Calculated properties

Sr2Ni4SiGe3 [Amm2] by DFT (PBEsol) → unit cell volume 340.3 Å³, number of atoms in the cell 20